Calculated properties

formula & space group & case & method & remark & result \\
\hline
NbPt$_{4}$ & I4/m & - & optB86b-vdW & - & density of states N(E) averaged over approximately E$_{F}$ ± 0.2 eV 1.029 states/eV per atom \\
C12H17NOZn & P-1 & - & DFT-HSE06 & - & calculated electronic band gap 2.86 eV \\
CaTe$_{2}$O$_{5}$ & P2$_{1}$/c & Cl atom occupying an O lattice site (ClO), site 4e at 0.48 0.61 0.09, in the growth that favours it most & r²SCAN with HSE06 band edges & - & defect formation energy at the valence band maximum (q = +1) -1.40 eV; defect formation energy at the valence band maximum (q = 0) 1.19 eV; defect formation energy at the valence band maximum (q = -1) 4.21 eV \\
K$_{2}$Pt(CN)$_{6}$ & P$\bar{3}$1m & - & DFT-r2SCAN & - & conduction-band Fröhlich electron–phonon coupling constant 10.0; average LO phonon energy 23 meV \\
VP$_{2}$O$_{7}$ & C2/c & - & r²SCAN+U & - & shear modulus μ 39 GPa; Young's modulus E 84 GPa \\
Sc$_{4}$Pt$_{2}$AuAg(11$\bar{2}$0) slab & R$\bar{3}$m & 7.0 Å film & DFT-PBEsol & - & electron work function 3.63 eV \\
ZrSnF6 & P2/c & (011) surface, ending in F over F and ZrF & r²SCAN+rVV10 & - & outward relaxation of surface F atoms relative to the slab center -0.03 Å \\
orthorhombic Ba$_{2}$SiO$_{4}$ & Pnma & Cl atom occupying an O lattice site (ClO), site 4c at 0.19 0.25 0.43 & r²SCAN with HSE06 band edges & further charges may be stable & transition level ε(+1/-1) measured from the VBM 4.95 eV; transition level ε(+1/-1) measured down from the CBM 1.47 eV \\
Ba$_{2}$TiVS$_{6}$ & P$\bar{3}$m1 & - & DFT-r2SCAN & - & principal component of the electric field gradient at the sulfur site 3.34 ×10²¹ V/m²; asymmetry parameter of the electric field gradient at S 0.51; unsigned quadrupole coupling constant (QCC) of S 5.61 MHz; highest-frequency S NQR line 2.92 MHz \\
LaHgGe & C2/m & - & DFT-r2SCAN & - & R(450 nm) 45 %; R(550 nm) 44 %; R(633 nm) 45 %; R(650 nm) 45 % \\
AcAgCl$_{4}$ & C2/m & - & r²SCAN+rVV10 & - & mean atomic volume 27.2 Å³/atom \\
La2Ag2Ti3O10 & I4/mmm & - & DFT-r2SCAN & elastically unstable & density 6.24 g/cm³ \\
Al$_{2}$CO & I$\bar{4}$2d & - & HSE06 with spin-orbit coupling & - & ΔE$_{g}$ (smallest vertical gap minus band gap, HSE06 with SOC) 0.44 eV; decrease in the HSE06 bandgap on including SOC 0.00 eV \\
ScTe$_{5}$ & Cmcm & - & r²SCAN+rVV10 & - & density of electronic states at ε$_{F}$ 0.26 per eV per atom \\
U$_{3}$TiGe$_{5}$(21$\bar{3}$0) slab & P6$_{3}$/mcm & - & DFT-r2SCAN & - & electron work function 3.37 eV \\
Sr$_{4}$RhTaO$_{8}$ & Cmmm & H interstitial defect ($\mathrm{H_{i}}$), in the growth that favours it most & r²SCAN with HSE06 band edges & further charges may be stable & defect formation energy at the valence band maximum (q = +1) -0.43 eV; defect formation energy at the valence band maximum (q = 0) 2.02 eV; defect formation energy at the valence band maximum (q = -1) 4.43 eV \\
Ti4CuZn5 & P4/mmm & - & DFT-r2SCAN & - & R(450 nm) 50 %; R(550 nm) 49 %; R(633 nm) 51 %; R(650 nm) 52 % \\
HfTaMoIr & F$\bar{4}$3m & - & DFT-r2SCAN & - & ε$_{2}$^inter(3 eV) 30; ε$_{2}$^inter(5 eV) 12 \\
Mn3Pd4Ag & Pmmm & - & DFT-r2SCAN & - & magnetic moment at the Ag site 0.04 μ_B \\
V6SnGe & Pm-3 & - & DFT-r2SCAN & - & density 7.26 g/cm³ \\
ordered W$_{0.5}$Mo$_{0.5}$S$_{2}$ & P$\bar{6}$m2 & Nb atom occupying a Mo lattice site (NbMo) & DFT-HSE06 & - & transition level ε(0/-1) measured from the VBM 0.09 eV; transition level ε(0/-1) measured down from the CBM 1.28 eV \\
antiperovskite Ni$_{3}$CuN & - & - & DFT-r2SCAN & - & Curie point T$_{c}$ 127 K; T$_{ord}$ (mean field) 141 K; paramagnetic Curie–Weiss temperature 141 K; bandwidth of the spin-wave dispersion 279 meV \\
K$_{2}$MoF$_{5}$ & C2/c & - & r²SCAN+U & - & Bader partial charge averaged over K sites 0.90 e; Bader partial charge averaged over Mo sites 2.16 e; Bader partial charge averaged over F sites -0.79 e \\
Li3WF7 & R3m & - & DFT-HSE06 & - & largest sphere-integrated W moment magnitude 0.95 μ_B \\
Y$_{2}$CuAl$_{8}$ & P4/mmm & - & DFT-r2SCAN & - & bare conduction-electron plasma energy E$_{p}$ 4.96 eV; lowest of the three principal unscreened plasma energies 3.61 eV; lowest volume plasmon energy E$_{p}$ 15.11 eV; fraction of incident sunlight absorbed by an opaque specimen 38 %; luminous transmittance T$_{lum}$ for a 10 nm thin film 14 %; width of the energy range where the principal components of Re ε differ in sign 0.00 eV \\
Li$_{4}$CrO(PO$_{4}$)$_{2}$ & P$\bar{1}$ & - & r²SCAN+U & - & mean Bader basin volume V$_{Bader}$ of Li 3.2 Å^3; mean Bader basin volume V$_{Bader}$ of Cr 6.6 Å^3; mean Bader basin volume V$_{Bader}$ of P 2.9 Å^3; mean Bader basin volume V$_{Bader}$ of O 15.4 Å^3 \\
ordered Ba$_{0.5}$Sr$_{0.5}$Al$_{2}$ & Imm2 & - & HISS & - & density of states N(E) averaged over approximately E$_{F}$ ± 0.2 eV 0.105 states/eV per atom \\
A15 V3Pd & Pm-3n & - & DFT-r2SCAN & - & largest sphere-integrated spin magnetisation 0.91 μ_B \\
LaYAlSi & Amm2 & - & DFT-r2SCAN & - & magnetisation μ$_{0M}$ 0.061 T; spin polarization at the Fermi level 13 % \\
PdCu$_{3}$Ga$_{2}$ & P$\bar{3}$m1 & - & DFT-r2SCAN & - & density 9.28 g/cm³; signed distance to the hull of all other phases (positive above) 43 meV/atom; cohesive energy (E$_{coh}$) 3.82 eV atom⁻¹; electronic density of states at the Fermi level N(E$_{F}$) 0.23 per eV per atom \\
Li$_{8}$CdTl$_{3}$ & Cm & - & DFT-r2SCAN & - & σ$_{abs}$/V for a small spherical nanoparticle in water at λ = 400–700 nm 25 μm²/μm³; σ$_{abs}$/V for a small spherical nanoparticle in water at λ = 700–1350 nm 5.7 μm²/μm³ \\
Cs2CuF8 & C2/m & - & DFT-r2SCAN & - & n(Cs 5p) per atom summed over filled states 6.0; centre of gravity of the occupied Cs 5p states with respect to the top of the valence band -4.99 eV; n(Cu 3d) per atom summed over filled states 8.6; centre of gravity of the occupied Cu 3d states with respect to the top of the valence band -4.25 eV; n(F 2p) per atom summed over filled states 5.4; centre of gravity of the occupied F 2p states with respect to the top of the valence band -2.57 eV \\